First-principles data

Crystal	Symmetry	Case	Method	Remark	Result	experiment
MnO<sub>2</sub>	No. 186	-	r2SCAN+U+rVV10	-	formation energy relative to the convex hull 72 meV per atom; density 4.61 g cm⁻³	MnO2 (phase not stated): density 5 g/cm³ (298 K)
MnBa<sub>2</sub>As<sub>2</sub>	No. 72	-	HSE06	-	calculated band gap 1.2 eV	-
Cs2CdGeSe4	Pca21	-	HSE06	-	calculated band gap 2.5 eV	-
olivine-type SnMg<sub>2</sub>S<sub>4</sub>	-	-	r2SCAN	-	m<sub>e</sub>*[001] 0.57 m0; electron effective mass along [010] 0.59 m0; electron effective mass along the a axis 2.4 m0	-
orthorhombic Cu<sub>2</sub>GeTe<sub>3</sub> (101)/cubic Ge (111) stack	-	-	r2SCAN+rVV10	this method failed a lab check: work of separation	work of separation per unit area 1.80 J/m²	-
MgSe2O5	Pbcn	-	r2SCAN	-	electron Fröhlich coupling constant 3.13; electron-polaron binding energy E<sub>b</sub> 197 meV; electron polaron effective mass 2.5 m0; hole Fröhlich parameter α<sub>h</sub> 3.38; polaronic binding energy of a hole 215 meV; h⁺ polaron eff. mass 3.4 m0	-
cervantite (SbO<sub>2</sub>)	-	-	r2SCAN	-	mean polar LO phonon energy 62 meV	-
Al<sub>8</sub>Cu<sub>4</sub>Pr	No. 139	-	r2SCAN	-	optical absorption per unit volume of a small spherical particle in water between 400 and 700 nm 9.1 μm²/μm³; optical absorption per unit volume of a small spherical particle in water between 700 and 1350 nm 3.6 μm²/μm³	-
Mn<sub>5</sub>WTa<sub>4</sub>	No. 123	-	r2SCAN	-	K<sub>0</sub> 265 GPa	-
Ba4Hg3In	I4/mmm	-	r2SCAN	-	Ba-5d N(E<sub>F</sub>) per eV per Ba atom 0.73; Hg-5d N(E<sub>F</sub>) per eV per Hg atom 0.013; In-5s N(E<sub>F</sub>) per eV per In atom 0.043; In-5p N(E<sub>F</sub>) per eV per In atom 1.20	-
In<sub>3</sub>BF<sub>6</sub>	No. 63	-	r2SCAN+rVV10 shifted to the HSE06 gap	-	direct absorption onset at α = 1 μm⁻¹ 3.08 eV; calculated offset of the absorption onset above the band gap 0.51 eV; direct absorption onset at α = 10 μm⁻¹ 3.30 eV; absorption coefficient at 589 nm from direct transitions 0.00 per μm; ideal solar cell efficiency η (thickness L = 0.5 μm, direct absorption) 3.0 %	-
In<sub>4</sub>As<sub>3</sub>P	No. 25	at T = 300 K	r2SCAN+rVV10	-	cubic force at classical thermal amplitudes (% of harmonic) 18; percent 4-phonon contribution to τ⁻¹ of heat-carrying phonons 29; percentage contribution of tunneling to thermal conductivity 0.00	-
CaB<sub>2</sub>C<sub>4</sub>	No. 38	-	r2SCAN+rVV10	-	modulus of elasticity in shear 87 GPa; elastic modulus 219 GPa	-
(10-1) Y<sub>6</sub>S<sub>5</sub> surface	No. 12	Y<sub>6</sub>S<sub>5</sub>-terminated, with Y<sub>6</sub>S<sub>5</sub> beneath	r2SCAN	-	outward shift δz of outer S atoms with respect to mid-slab 0.18 Å	-
In<sub>0.1875</sub>Ga<sub>0.8125</sub>P<sub>0.625</sub>Sb<sub>0.375</sub>–Ge heterointerface, strained to GaAs (110)	-	-	HSE06 + spin-orbit coupling	-	hole barrier from the first layer into the second layer -0.241 eV; calculated E<sub>g</sub>(first layer) 1.093 eV; calculated E<sub>g</sub>(second layer) 0.711 eV	-
Sr2LiSi	Amm2	-	MACE-MPA-0 (machine-learned potential)	doubtful: it relaxed to a cell whose proportions differ from the given one's by over 8%; without LO-TO splitting	top zone-centre optical mode 359 cm-1	-
SnGe<sub>4</sub>C	No. 119	(001) biaxial strain, ε = +0.75%	v2-sregTM	-	calculated band gap 0.0 eV	-
(21-34) CaSrSeS surface	No. 160	CaSrSeS-terminated, with CaSrSeS beneath, from the bulk band edges	r2SCAN+rVV10	-	surface electron affinity 2.3 eV	-
IrNi<sub>7</sub>Co<sub>4</sub>	No. 2	-	r2SCAN + spin-orbit coupling	-	spin contribution to the magnetization 1.17 T	-
TaFeSe<sub>4</sub>	No. 31	-	r2SCAN+rVV10	-	layer height h from lowest to highest nucleus 3.44 Å; d<sub>interlayer</sub> (bulk) 6.21 Å; distance of closest approach between atoms of different layers 3.59 Å	-
In5GaAs6	C222	on the lattice of In5GaSb6	r2SCAN	-	mean nearest-neighbour distance 2.770 Å; average of the 4 shortest interatomic distances from the As site 2.809 Å	-
ThSiSe	I4/mmm	-	HSE06	-	calculated fundamental gap including spin–orbit effects 0.00 eV	-
PtO<sub>2</sub>	No. 166	-	r2SCAN+rVV10	-	formation energy relative to the convex hull 78 meV per atom; energy of cohesion 4.53 eV atom⁻¹; density 10.65 g cm⁻³; energy of formation including the spin-orbit interaction -0.621 eV atom⁻¹	PtO2 (P-3m1): density 10.2 g/cm³; PtO2 (phase not stated): formation enthalpy -134 kJ/mol (298 K)
Mo<sub>4</sub>W<sub>5</sub>	No. 12	-	r2SCAN	-	NN W–Mo separation 2.73 Å	-